First-principles data

amorphous Si62Mg38 oxide by a learned potential → ρ_mass 2.482 g/cm^3, atomic number density 74.498 atoms/nm³, mean cation coordination number 4.250
orthorhombic Be2TaHf2Ge2 in Immm, no. 71 by r2SCAN meta-GGA → mass per unit volume 11.08 g/cm^3, E_coh per atom 5.68 eV per atom, N(EF) 0.25 per eV per atom
orthorhombic AlGaScP3 in C222, no. 21 by HSE06 hybrid DFT → mass per unit volume 2.910 g/cm^3, mean NN distance 2.411 angstrom, lattice parameter along the a axis 5.585 angstrom, lattice constant b 16.86 angstrom, lattice constant c 5.686 angstrom, average distance d_avg from Ga to the 4 nearest atoms 2.400 angstrom
CaTi2O4 in Pmmn by r²SCAN+U → mass per unit volume 3.79 g/cm^3, E_hull (compound itself excluded from the hull) 55 meV per atom
ZrRu2O5 in C2/m by r2SCAN meta-GGA → mass per unit volume 6.72 g/cm^3, E_hull (compound itself excluded from the hull) 343 meV per atom, E_coh per atom 5.79 eV per atom
tetragonal Ni2B in I4/mcm, no. 140 by r2SCAN meta-GGA → mass per unit volume 8.32 g/cm^3, E_hull (compound itself excluded from the hull) -20 meV per atom, E_coh per atom 5.45 eV per atom, N(EF) 0.57 per eV per atom; vs experiment: density = 8.05 g/cm³ (tetragonal, theoretical density from lattice)
tetragonal AlNiSi in P4/nmm, no. 129 by r2SCAN meta-GGA → mass per unit volume 4.56 g/cm^3, E_hull (compound itself excluded from the hull) 50 meV per atom, E_coh per atom 4.78 eV per atom, N(EF) 0.31 per eV per atom
amorphous (ZnO)0.454(Al2O3)0.22(In2O3)0.199(SnO2)0.128 by r²SCAN+rVV10 (remark: a learned potential made the glass) → dens. 5.28 g/cm^3